Calculations on F on the O site in apatite-type strontium vanadate fluoride (Wyckoff position 12i (0.09, 0.34, 0.57)) with DD-RSH-CAM yield a charge-state transition level (1+/0) referenced to the VBM of 3.88 eV and a charge-state transition level (1+/0) under the CBM of 4.05 eV.
With r²SCAN with HSE06 band edges, we obtain for a K-for-Ba substitution in Ba(AsF$_{6}$)F (space group P-1, No. 2) a ZPL position for electron capture by a center of charge 0 of 4.83 eV, a relaxation energy for electron capture in charge state 0 of 2.99 eV, a mean phonon energy ħω for electron capture at q = 0 of 44 meV, a lower bound on the HR factor for electron capture at charge 0 of 68.4, a classical barrier for nonradiative electron capture in the 0 charge state of 0.28 eV and a peak photon energy emitted if electron capture by the 0 charge state is radiative of 1.84 eV.
Calculations on EuMgZnAs$_{2}$ (space group P3m1, No. 156) with DFT (r2SCAN) yield an enthalpy of formation of -0.99 eV/atom.
Calculations on a Ta-for-Zr substitution in zirconium(IV) molybdate (space group C2/c, No. 15) (site fraction 1/4) with DFT (r2SCAN) yield a unit-cell edge length a of 11.47 angstrom, a unit-cell parameter b of 7.848 angstrom, a lattice constant c of 7.447 angstrom, an average distance from the dopant site to its 8 nearest neighbors of 2.122 angstrom and a change in average atomic volume of -1.430 %.
With WC, we obtain for Mg$_{2}$FeO$_{4}$ (space group Cmmm, No. 65) (spin spiral, turn angle 120°) an electronic density of states near the Fermi level (within about 0.4 eV) of 0.465 states/eV per atom and a largest local spin magnetic moment μ$_{spin}$ of 1.799 μ_B.
Calculations on Ba$_{3}$MgRe$_{2}$O$_{9}$ (space group P-3m1, No. 164) with DFT (r2SCAN) yield an average spin moment per Re atom including induced moments of 1.5 μ_B.
With DFT (r2SCAN), we obtain for a (001) slab of α-pentatantalum trisilicide (space group I4/mcm, No. 140) a specific surface energy of 2.36 J m-2.
With r²SCAN+U, we obtain for nickel(II) hexafluorosilicate (space group R-3, No. 148) a Si–F nearest-neighbor distance of 1.69 angstrom and a Ni–F nearest-neighbor distance of 2.01 angstrom.